First-principles data

Compound & Space group & Theory & Density of states at the Fermi level with spin-orbit coupling [per eV per atom] \\
\hline
AuPtMg$_4$ & R$\bar{3}$m & DFT (r2SCAN) & 0.32 \\
Ga$_9$Ir$_3$Sc$_2$ & Cmcm & DFT (r2SCAN) & 0.26 \\
Ti4GeC2Sb & P-6m2 & DFT (r2SCAN) & 0.50 \\
SnGaAuZr & Pmmm & DFT (r2SCAN) & 0.39 \\